Computed values

At the HSE06@PBE level, ordered Hg0.5Mg0.5S in P3m1 shows a calculated bandgap of 1.75 eV.
At the DFT (PBE) level, zincite (zinc monoxide) shows a calculated bandgap of 0.71 eV. In the lab, ZnO (P63mc) shows a band gap of 3.3 eV (adamantine, 300 K).